MoGaO<sub>4</sub>F (space group P4/nmm, no. 129)
functional: DFT (r2SCAN)
cell volume V (14 atoms): 182.6 Å³

NaSr3BiO6 (space group R-3c)
functional: DFT (r2SCAN)
cell volume V (hexagonal axes): 1007 Å³
number of atoms in the cell: 66

Hg<sub>2</sub>MgTe<sub>3</sub> (space group Cmc2<sub>1</sub>, no. 36)
functional: DFT (PBEsol)
unit cell volume (24 atoms): 818.8 Å³
volume per atom: 34.12 Å³

Mn<sub>3</sub>Ti<sub>5</sub>C (space group P4/mmm, no. 123)
functional: DFT (r2SCAN)
unit cell volume (Z = 1): 121.5 Å³

In<sub>4</sub>N<sub>3</sub>Sb (space group P3m1, no. 156)
functional: optB88-vdW
volume of the conventional unit cell (Z = 1): 167.4 Å³

RbIn2BiI6 (space group R3)
functional: hybrid DFT (HSE06)
unit-cell volume (hexagonal axes, 30 atoms): 1506 Å³

Sn3GeSe4 (space group Pm)
functional: rVV10
unit cell volume: 223.4 Å³
number of atoms in the cell: 8

Al5Bi3Se3 (space group Pmm2)
functional: MS1
unit-cell volume: 335.3 Å³
number of formula units Z: 1

PtSi (space group P2<sub>1</sub>3, no. 198)
functional: SevenNet-0 (machine-learned potential)
cell volume V (Z = 4): 121.2 Å³

BiAuPd<sub>4</sub> (space group C2/m, no. 12)
functional: DFT (r2SCAN)
unit cell volume: 202.9 Å³
number of atoms in the cell: 12

ZrHfS<sub>4</sub> (space group P-3m1, no. 164)
functional: r2SCAN+D3(BJ)
unit cell volume: 134.6 Å³
number of formula units Z: 1

Ta<sub>4</sub>C<sub>3</sub>N (space group Fmm2, no. 42)
functional: DFT (PBE)
volume of the conventional unit cell (Z = 4): 362.4 Å³
volume per atom: 11.33 Å³

ZnHg<sub>4</sub>Se<sub>2</sub>Te<sub>3</sub> (space group R3m, no. 160)
functional: GAM
cell volume V (hexagonal axes, 30 atoms): 1057 Å³
volume per atom: 35.23 Å³

Ca<sub>2</sub>SrSb<sub>2</sub> (space group P-3m1, no. 164)
functional: DFT (r2SCAN)
unit cell volume (Z = 1): 182.5 Å³
volume per atom: 36.50 Å³

BeSnSeTe (space group P6<sub>3</sub>mc, no. 186)
functional: BEEF-vdW
unit cell volume: 233.0 Å³
number of formula units Z: 2
volume per atom: 29.12 Å³

LiAg2Al (space group Fm-3m)
functional: r2SCAN+D3(BJ)
cell volume: 240.5 Å³
number of formula units Z: 4